Simulation summary

- ScNi9Zn2 [P4/mmm]: r²SCAN ρλ along the worst axis 20.3 ×10⁻¹⁶ Ω m², transport spin polarization P_t 10 %
- Ti3Co2Cu3 [P-62m], (10-10) surface, 11.2 Å film: HSE calculated band gap 0.0 eV
- Sr2LuAsO6 [C2/m]: HLE16 (remark: doubtful) hole effective mass (harmonic mean over directions) 2.049 mₑ
- Al5Sb3Se3 [Pmm2], +1.6% uniaxial strain along [010]: HSE largest Se–ligand distance in the first coordination shell 2.513 Å, average transverse strain -0.340 %
- ScGa2AlN4 [Pmm2], +3% uniaxial strain along [100]: GGA-PBEsol volume per atom 12 Å3/atom
- CdMg2ZnS4 [P3m1], P3m1 order with 10% unlike pairs: SCAN+rVV10 (remark: doubtful: it includes the strain energy of another functional's geometry) total energy with respect to the P3m1 configuration with 20% unlike-atom pairs 0.825 meV per atom
- Y2Rh3GaSi4 [P-4m2]: r²SCAN density of states at the Fermi energy 0.40 per eV per atom
- K4GdNp3O12 [Im-3m]: r²SCAN energy separation to the next valence band of the same spin 0.40 eV